Calculated properties

r²SCAN gives Ca5Zn (space group P4/mmm) an interband ε2 (3 eV) of 2.7 and an interband ε2 (5 eV) of 2.8.

r²SCAN gives NaBeAsO4 (space group I-4) a volume of 12 Å³ per atom.

r²SCAN predicts that La2HTe2F (space group P-6m2) has a mean electron mass of 0.42 electron masses.

r2SCAN+rVV10 predicts that CdZnTeSe (space group I212121) has a field gradient Vzz (Cd) of 2.18 ×10²¹ V/m², a field gradient's asymmetry (Cd) of 0.52, a field gradient Vzz (Zn) of 0.66 ×10²¹ V/m², a field gradient's asymmetry (Zn) of 0.38, a quadrupole coupling size (Zn) of 1.95 MHz and a highest NQR line (Zn) of 0.569 MHz.

r²SCAN predicts that RhPtGa3 (space group Immm) (remark: metallic, and in good metals electrons carry most of the heat) has a bulk over shear modulus of 3.59, a longitudinal sound speed of 4.45 km/s, a transverse sound speed of 2.00 km/s, a mean sound speed of 2.26 km/s, a Debye temperature of 269 K and a minimum lattice thermal conductivity of 0.75 W/(m K).

r²SCAN predicts that HfRu3Al2 (space group P4/mmm) has a nearest neighbours (Ru–Al) of 2.62 Å and a nearest neighbours (Hf–Ru) of 2.73 Å.

r2SCAN+rVV10 gives hexagonal Sc2O2S(0001) with an orthorhombic SrSn(010) overlayer a shortest distance across of 2.51 Å and an interface dipole of -0.88 eV.

r²SCAN gives the (101) surface of α-CsHF2 (space group I4/mcm) (ending in half a plane of Cs over F) a tensile surface stress averaged over directions of 0.1 N/m.